Crystal; Space group; observed; Method; Remark; Result
CaSnTe2; #166; -; r²SCAN+rVV10; -; "density 5.31 g cm⁻³; formation energy ΔEcp relative to the most competing phases 52 meV/atom; cohesion energy 3.72 eV per atom"
CuTaSe2; #186; -; r2SCAN; -; "density 8.97 g cm⁻³; formation energy ΔEcp relative to the most competing phases 109 meV/atom; cohesion energy 4.81 eV per atom; D(EF) 0.02 per eV per atom"
amorphous Ga12As7Se64.8S16.2; -; -; a learned potential; -; "density 3.945 g cm⁻³; total atomic number density 33.946 atoms/nm³; average coordination 2.375"
niobium diboride (NbB2); #164; "NbB2 (P6/mmm): cohesive energy 480.3 kcal/mol (derived from the formation enthalpy); NbB2 (hexagonal, P6/mmm): density 6.98 g/cm³"; r2SCAN; -; "density 6.38 g cm⁻³; formation energy ΔEcp relative to the most competing phases 250 meV/atom; cohesion energy 6.78 eV per atom; D(EF) 0.32 per eV per atom"
Sn0.65Ga0.23Al0.12O1.82 glass; -; -; r²SCAN+rVV10; a learned potential made the glass; "density 5.980 g cm⁻³; modulus of elasticity in tension 134.689 GPa; average coordination number of the cations 5.502; bond length averaged over all bonds 2.011 Å; formation energy -1.933 eV per atom"
TiMoGe; #62; -; r2SCAN; -; "density 7.60 g cm⁻³; formation energy ΔEcp relative to the most competing phases -5 meV/atom; cohesion energy 5.24 eV per atom; D(EF) 0.45 per eV per atom"
LaPdGe2; #63; -; r2SCAN; -; "density 7.66 g cm⁻³; formation energy ΔEcp relative to the most competing phases -5 meV/atom; cohesion energy 4.83 eV per atom; D(EF) 0.34 per eV per atom"
BeCN2; #185; -; r²SCAN+rVV10; -; "density 2.53 g cm⁻³; cohesion energy 5.94 eV per atom"
CoRu3; #194; -; r2SCAN; -; "density 11.77 g cm⁻³; formation energy ΔEcp relative to the most competing phases 128 meV/atom; cohesion energy 5.78 eV per atom; D(EF) 0.99 per eV per atom"
LiCa2Y2AsS4; #12; -; r²SCAN+rVV10; -; "density 3.46 g cm⁻³; formation energy ΔEcp relative to the most competing phases 59 meV/atom; cohesion energy 5.17 eV per atom"
NaBa2O; #67; -; r2SCAN; -; "density 2.87 g cm⁻³; formation energy ΔEcp relative to the most competing phases -32 meV/atom; cohesion energy 3.42 eV per atom; D(EF) 0.50 per eV per atom"
SnSiOx glass (Sn:Si = 78:22); -; -; r²SCAN+rVV10; a learned potential made the glass; "density 5.617 g cm⁻³; modulus of elasticity in tension 109 GPa; average coordination number of the cations 5.49; bond length averaged over all bonds 2.000 Å; formation energy -1.96 eV per atom"
Ca2CdO3; #15; -; HSE06; -; "density 4.899 g cm⁻³; avg. NN distance rNN 2.378 Å; a-axis lattice constant 5.828 Å; cell length b 10.13 Å; c 5.858 Å; β (conventional cell) 109.4 deg"
CoFeS3; #36; -; r2SCAN; -; density 5.23 g cm⁻³
KAl3SnP4; #156; -; r²SCAN+rVV10; -; "density 2.87 g cm⁻³; formation energy ΔEcp relative to the most competing phases 26 meV/atom; cohesion energy 3.93 eV per atom"
Pb8Tb18RuI18; #164; -; r²SCAN+rVV10; -; "density 7.30 g cm⁻³; D(EF) 0.22 per eV per atom"
half-Heusler LiCaAs; -; -; r2SCAN; -; "density 2.76 g cm⁻³; formation energy ΔEcp relative to the most competing phases 90 meV/atom; cohesion energy 3.32 eV per atom"
Mg8CuAuO10; #83; -; r2SCAN; -; "density 5.244 g cm⁻³; avg. NN distance rNN 2.066 Å; a-axis lattice constant 6.838 Å; c 4.165 Å; average distance from Cu to its 6 nearest neighbors 2.194 Å; average distance from Au to its 6 nearest neighbors 2.253 Å"
ZrTaSnSe6; #156; -; r²SCAN+D3(BJ); -; "density 6.503 g cm⁻³; avg. NN distance rNN 2.661 Å; a-axis lattice constant 3.701 Å; c 18.61 Å; mean bond length between the Zr site and its 6 nearest neighbours 2.673 Å"
Te0.49Se0.3Si0.21 glass; -; -; r²SCAN+rVV10; a learned potential made the glass; density 4.48 g cm⁻³
La3Si2O; #15; -; r2SCAN; -; "density 5.35 g cm⁻³; formation energy ΔEcp relative to the most competing phases 84 meV/atom; cohesion energy 5.50 eV per atom; D(EF) 0.55 per eV per atom"
RhGa5; #140; -; r2SCAN; -; "density 7.49 g cm⁻³; formation energy ΔEcp relative to the most competing phases 1 meV/atom; cohesion energy 3.59 eV per atom; D(EF) 0.37 per eV per atom"
Mn3Ni; #194; -; r2SCAN; -; "density 7.16 g cm⁻³; formation energy ΔEcp relative to the most competing phases 22 meV/atom; cohesion energy 3.71 eV per atom; D(EF) 0.43 per eV per atom"
amorphous Fe55P20Hf17B8; -; -; r2SCAN; a learned potential made the glass; "density 8.696 g cm⁻³; formation energy -0.289 eV per atom"